At the r²SCAN level, a neutral vacancy on the palladium sublattice (VPd) (8-fold site) in Pd<sub>3</sub>Te<sub>4</sub> (C2/m) (28 atoms per supercell) shows a N(E) within ~0.4 eV of E<sub>F</sub> of 0.515 states/eV per atom.

At the HSE level, AlBiSe<sub>2</sub> (C2/c) shows a N(E) within ~0.4 eV of E<sub>F</sub> of 0.113 states/eV per atom.

At the r²SCAN level, ScTiFe<sub>3</sub>Re (R3m) (remark: not the ground state; doubtful) shows a N(E) within ~0.4 eV of E<sub>F</sub> of 0.645 states/eV per atom, a spin polarization around the Fermi energy of 19.92 %, a maximum phonon frequency at Γ (simulation cell) of 355.2 cm-1, a highest spin moment of any atom of 2.459 μ_B and an energy of mixing ΔE<sub>mix</sub> (reference states: ScTiFe<sub>4</sub> and ScTiRe<sub>4</sub>, both in space group F-43m) of 73.05 meV per atom.

According to GGA-PBEsol, Ta<sub>4</sub>Os<sub>3</sub>Ru (C2) has a N(E) within ~0.4 eV of E<sub>F</sub> of 0.666 states/eV per atom and an energy of mixing ΔE<sub>mix</sub> (reference states: TaRu and TaOs, both in space group Imma) of -4.504 meV per atom.

At the LAK level, omega-phase titanium shows a N(E) within ~0.4 eV of E<sub>F</sub> of 0.929 states/eV per atom.

At the r2SCAN+rVV10 level, Nb<sub>3</sub>Ru<sub>6</sub>AlAg<sub>2</sub> (Immm) (remark: doubtful: the average over energy may be far from the value at the Fermi level itself, and can even change the other way) shows a N(E) within ~0.4 eV of E<sub>F</sub> of 0.822 states/eV per atom.

At the rev-vdW-DF2 level, WNb<sub>3</sub>S<sub>4</sub>Se<sub>2</sub>Te<sub>2</sub> (P3m1) shows a N(E) within ~0.4 eV of E<sub>F</sub> of 0.695 states/eV per atom.

At the r²SCAN level, arsenic substituting for silicon (As<sub>Si</sub>) (next to 1 Hf, 5 Si, 1 Ta and 3 V) in HfTaVSi<sub>6</sub> (P2) (1-in-24 replacement) shows a N(E) within ~0.4 eV of E<sub>F</sub> of 0.282 states/eV per atom.

At the HSEsol level, aluminum substituting for niobium (AlNb) in Cr3Si-type Nb<sub>3</sub>Pt (1-in-24 replacement) shows a N(E) within ~0.4 eV of E<sub>F</sub> of 0.715 states/eV per atom.

According to r²SCAN, CaCoRuSiGe (P4mm) (2:2 superlattice) has a N(E) within ~0.4 eV of E<sub>F</sub> of 0.596 states/eV per atom.

According to HSE, tellurium substituting for antimony (TeSb) in ordered Ga<sub>0.5</sub>Al<sub>0.5</sub>Sb (C222) (10% Te-doped) has a N(E) within ~0.4 eV of E<sub>F</sub> of 0.329 states/eV per atom.

According to r2SCAN+SOC, La5Ag2Sn (I4/mcm) has a N(E) within ~0.4 eV of E<sub>F</sub> of 1.191 states/eV per atom.

At the optB86b-vdW level, Hf4SnS8Te2 (P3m1) shows a N(E) within ~0.4 eV of E<sub>F</sub> of 0.303 states/eV per atom.

At the HSE level, a neutral Sr vacancy in Sr2Ag5Ga3 (P-4m2) (30-atom cell) shows a N(E) within ~0.4 eV of E<sub>F</sub> of 0.303 states/eV per atom.

According to optB88-vdW, LaPt<sub>4</sub>Al<sub>3</sub> (R-3m) has a N(E) within ~0.4 eV of E<sub>F</sub> of 0.302 states/eV per atom.

At the SG4 level, bismuth substituting for tantalum (BiTa) in Ta<sub>2</sub>NbMoSe<sub>8</sub> (P-6m2) (25% Bi-doped) shows a N(E) within ~0.4 eV of E<sub>F</sub> of 0.527 states/eV per atom.

According to MS1, Na<sub>3</sub>Pb<sub>2</sub>Cl<sub>8</sub> (P-1) has a N(E) within ~0.4 eV of E<sub>F</sub> of 0.284 states/eV per atom.

At the r²SCAN level, MgRu<sub>2</sub>Sn<sub>2</sub> (P4/mbm) shows a N(E) within ~0.4 eV of E<sub>F</sub> of 0.383 states/eV per atom.

According to r2SCAN+SOC, Sc<sub>6</sub>GeTe<sub>2</sub>S<sub>3</sub> (C2) has a N(E) within ~0.4 eV of E<sub>F</sub> of 0.474 states/eV per atom.

According to r2SCAN+SOC, a neutral Ge-on-B antisite in Ba2Ir2BGe2 (C2/m) (28-atom cell) has a N(E) within ~0.4 eV of E<sub>F</sub> of 0.392 states/eV per atom.

According to LDA, Mg<sub>2</sub>ScTi<sub>3</sub>C<sub>2</sub>Sn<sub>2</sub> (Fmmm) has a N(E) within ~0.4 eV of E<sub>F</sub> of 0.683 states/eV per atom.

According to SG4, beta-W-type Nb<sub>3</sub>In has a N(E) within ~0.4 eV of E<sub>F</sub> of 1.347 states/eV per atom.

According to HSE, gold substituting for silver (AuAg) (site 4 of 5) in Ag<sub>5</sub>CuAl<sub>4</sub> (Pm) (1-in-20 replacement) has a N(E) within ~0.4 eV of E<sub>F</sub> of 0.231 states/eV per atom.

According to MS0, a neutral P interstitial in InGa4P2Sb3 (R3m) (30-atom cell) has a N(E) within ~0.4 eV of E<sub>F</sub> of 0.124 states/eV per atom.